| compound | symmetry | method | remark | result |
|---|---|---|---|---|
| InSc2AlO6 | R3, no. 146 | MACE-MPA-0 (machine-learned potential) | - | unit cell volume (hexagonal axes) 340.8 Å³; number of formula units Z 3; volume per atom 11.36 Å³ |
| BaPtF | R-3m, no. 166 | DFT (r2SCAN) | - | unit cell volume (hexagonal axes, Z = 6) 415.9 Å³ |
| scheelite-type LuVO4 | - | DFT (r2SCAN) | - | unit cell volume (24 atoms) 273.0 Å³ |
| ZnIn2Se4 | P-42m, no. 111 | PBEsol+D3(BJ) | - | unit cell volume 176.9 Å³; number of formula units Z 1 |
| GaInAsSb | R3m | DFT (PBE) | - | unit cell volume (hexagonal axes) 358.0 Å³; number of formula units Z 3 |
| MnPtBr6 | R-3, no. 148 | DFT (PBEsol) | - | unit cell volume (hexagonal axes) 601.2 Å³; number of formula units Z 3 |
| Pd2Ni6Ge7Si | Pm, no. 6 | DFT (r2SCAN) | - | unit cell volume 221.4 Å³; number of formula units Z 1 |
| V20PTe15 | Pm | DFT (PBEsol) | - | unit cell volume 692.3 Å³; number of atoms in the cell 36 |
| inverse spinel NiFe2O4 | Imma | r2SCAN+U | - | unit cell volume (Z = 4) 291.8 Å³ |
| ZrHfO4 | I41/a, no. 88 | DFT (PBEsol) | - | unit cell volume 262.7 Å³; number of atoms in the cell 24; volume per atom 10.95 Å³ |
| LaCe7 | Fm-3m, no. 225 | DFT (PBEsol) | - | unit cell volume 787.6 Å³; number of formula units Z 4 |
| MgCl2·6H2O | C2/m, no. 12 | r2SCAN+rVV10 | - | unit cell volume 403.6 Å³; number of atoms in the cell 42 |
| thortveitite-type Sc2Ge2O7 | - | r2SCAN+D3(BJ) | - | unit cell volume 272.2 Å³; number of atoms in the cell 22; volume per atom 12.37 Å³ |
| Cs2In2(Te4O10)(TeO3)2 | P-1, no. 2 | r2SCAN0 | - | unit cell volume 474.5 Å³; number of atoms in the cell 26 |
| Li2AuGa | F-43m, no. 216 | rSCAN | - | unit cell volume (Z = 4) 235.5 Å³ |
| C54 TiGe2 | Fddd, no. 70 | DFT (PBE) | - | unit cell volume 387.8 Å³; number of atoms in the cell 24 |
| LiCd2AlS4 | I-42m, no. 121 | hybrid DFT (HSE06) | - | unit cell volume (16 atoms) 360.8 Å³; volume per atom 22.55 Å³ |
| MgReN3 | C2/c, no. 15 | DFT (r2SCAN) | - | unit cell volume 442.6 Å³; number of atoms in the cell 20; volume per atom 22.13 Å³ |
| InGa6N7 | R3, no. 146 | MACE-MPA-0+D3(BJ) (machine-learned potential) | - | unit cell volume (hexagonal axes) 500.8 Å³; number of atoms in the cell 42 |
| Ag5AuIn4Sb4 | P-1 | DFT (PBEsol) | doubtful: the cells may differ in a second way, such as a distortion that only some of them made, so their differences needn't come from the stated change | unit cell volume 326.2 Å³; number of formula units Z 1 |
| CuFeO2 | I-42d, no. 122 | DFT (r2SCAN) | - | unit cell volume (16 atoms) 185.0 Å³ |
| In3GaSe4 | I-42m, no. 121 | DFT (PBE) | - | unit cell volume 448.3 Å³; number of formula units Z 2 |
| O | Cmme | optB88-vdW | - | unit cell volume (8 atoms) 93.91 Å³; volume per atom 11.74 Å³ |
| Nb4InC2P | P-6m2 | HISS | - | unit cell volume 115.5 Å³; number of atoms in the cell 8; volume per atom 14.44 Å³ |
| CdZn2S2Se | Imm2 | PET-MAD-S 1.6 (machine-learned potential) | - | unit cell volume 267.9 Å³; number of formula units Z 2; volume per atom 22.32 Å³ |
| Ca2TiMoO6 | I4/m | DFT (PBE) | - | unit cell volume 236.3 Å³; number of atoms in the cell 20; volume per atom 11.81 Å³ |
| VFeH | P4/nmm, no. 129 | DFT (r2SCAN) | - | unit cell volume (Z = 2) 55.92 Å³ |
| CaPdBi | Pnma, no. 62 | DFT (r2SCAN) | - | unit cell volume 290.2 Å³; number of formula units Z 4 |
| InAlP2 | R3m, no. 160 | DFT (LDA) | - | unit cell volume (hexagonal axes, 24 atoms) 535.5 Å³ |
| Ag4TeSe | P4mm, no. 99 | vdW-DF3-opt1 | - | unit cell volume 147.9 Å³; number of atoms in the cell 6 |
| LaWO5 | P21/c, no. 14 | r2SCAN+rVV10 | - | unit cell volume 723.0 Å³; number of atoms in the cell 56 |
| MnCr2TeO8 | Cmmm, no. 65 | DFT (r2SCAN) | not the ground state | unit cell volume (24 atoms) 243.6 Å³; volume per atom 10.15 Å³ |